First-principles data

| Compound | Symmetry | Method | Remark | Harmonic mean of the directional hole effective masses [mₑ] |
|---|---|---|---|---|
| rhombohedral ScYLa<sub>2</sub>O<sub>6</sub> | R3, No. 146 | AM05 | doubtful | 1.792 |